Ga$_{4}$InP$_{3}$Sb$_{2}$ [R3m, No. 160]
functional: OFR2
conventional cell volume (hexagonal axes): 728.5 Å³
number of atoms in the cell: 30

SrCoOSe [Cmcm]
functional: PBEsol
volume of the conventional unit cell (Z = 4): 280.1 Å³
volume per atom: 17.51 Å³

rock-salt scandium nitride
functional: PBE
unit cell volume: 92.22 Å³
number of formula units Z: 4

Pb$_{2}$MgSSe$_{2}$ [P-3m1, No. 164]
functional: MS1
unit-cell volume: 153.2 Å³
number of atoms in the cell: 6
volume per atom: 25.54 Å³

Heusler GaRu$_{2}$V
functional: PBEsol
volume of the conventional unit cell: 210.7 Å³
number of formula units Z: 4
volume per atom: 13.17 Å³

L21 InTiCu$_{2}$
functional: r2SCAN
unit-cell volume: 238.1 Å³
number of formula units Z: 4
volume per atom: 14.88 Å³

Pb2MnO4 [P42/mbc]
functional: r2SCAN
unit cell volume (Z = 4): 431.2 Å³

Pd2SnTe [P-6m2]
functional: r2SCAN
unit-cell volume (4 atoms): 83.68 Å³

RhNi$_{4}$La$_{2}$Sb$_{3}$ [P-4m2, No. 115]
functional: r2SCAN
unit-cell volume (Z = 1): 192.3 Å³
volume per atom: 19.23 Å³

Be$_{17}$Mg$_{2}$ [R-3m, No. 166]
functional: r²SCAN+rVV10
cell volume V (hexagonal axes): 530.7 Å³
number of atoms in the cell: 57

Mn$_{4}$P$_{3}$ [C2/m, No. 12]
functional: PBEsol
remark: doubtful: the run may have ended in a false, metastable or unconverged electronic or spin state
unit-cell volume (Z = 4): 320.8 Å³
volume per atom: 11.46 Å³

NbO2Br [Ama2]
functional: r2SCAN
volume of the conventional unit cell (16 atoms): 288.6 Å³

Zn$_{3}$SiAs$_{2}$S$_{2}$ [P-4m2, No. 115]
functional: r2SCAN
unit-cell volume (Z = 1): 164.2 Å³
volume per atom: 20.53 Å³

TlNa$_{5}$F$_{8}$ [I-4, No. 82]
functional: r2SCAN
unit-cell volume: 331.2 Å³
number of atoms in the cell: 28

cubic perovskite barium metaplumbate
functional: PET-OMat-S (machine-learned potential)
unit-cell volume: 82.41 Å³
number of formula units Z: 1
volume per atom: 16.48 Å³

2H-AgInO2 [P63/mmc]
functional: PBEsol
cell volume V: 117.3 Å³
number of atoms in the cell: 8
volume per atom: 14.66 Å³

GaB [Fmmm]
functional: r2SCAN
unit-cell volume (Z = 8): 189.8 Å³

Co$_{16}$RuFe$_{3}$Zr$_{4}$ [P-43m, No. 215]
functional: r2SCAN
volume of the conventional unit cell (24 atoms): 306.6 Å³

TiSb2 [I4/mcm]
functional: PET-OMAD-S (machine-learned potential)
volume of the unit cell (12 atoms): 252.5 Å³

Rh$_{2}$P$_{2}$SeS [P2$_{1}$, No. 4]
functional: PBEsol
unit-cell volume: 186.5 Å³
number of atoms in the cell: 12

LaVO3 [Pnma]
functional: r2SCAN
unit cell volume (Z = 4): 240.6 Å³

BaSr3SbBr5 [Imm2]
functional: PBEsol
volume of the unit cell (20 atoms): 723.6 Å³

orthorhombic osmium diboride [Pmmn, No. 59]
functional: PET-OMAD-S (machine-learned potential)
cell volume: 54.25 Å³
number of formula units Z: 2
volume per atom: 9.041 Å³

BiMgSb$_{2}$ [P2$_{1}$/m, No. 11]
functional: r²SCAN+rVV10
cell volume V: 226.0 Å³
number of atoms in the cell: 8

NbTi$_{2}$N$_{3}$ [I4/mmm, No. 139]
functional: PET-OMAD-S (machine-learned potential)
conventional cell volume: 116.9 Å³
number of atoms in the cell: 12

InBi (indium bismuthide) [P4/nmm, No. 129]
functional: PBEsol
remark: doubtful: it relaxed to a cell whose proportions differ from the given one's by over 8%
cell volume (Z = 2): 116.6 Å³
volume per atom: 29.15 Å³

RhTeBr [R-3m]
functional: vdW-DF-cx
conventional cell volume (hexagonal axes, Z = 6): 431.8 Å³

Co$_{8}$Fe [I4/mmm, No. 139]
functional: SOGGA
unit cell volume: 187.3 Å³
number of formula units Z: 2
volume per atom: 10.40 Å³

NiNb$_{2}$ [I4/mcm, No. 140]
functional: HSE06
unit cell volume (Z = 4): 185.0 Å³
volume per atom: 15.41 Å³

InAlSe$_{3}$ [R3m, No. 160]
functional: PET-OMat-S+D3(BJ) (machine-learned potential)
unit cell volume (hexagonal axes): 367.5 Å³
number of formula units Z: 3
volume per atom: 24.50 Å³

GaScN$_{2}$ [P4/mmm, No. 123]
functional: PBEsol
unit cell volume: 41.87 Å³
number of atoms in the cell: 4

Ge$_{2}$S$_{3}$Se [P3m1, No. 156]
functional: PBE+D3(BJ)
unit cell volume: 120.2 Å³
number of atoms in the cell: 6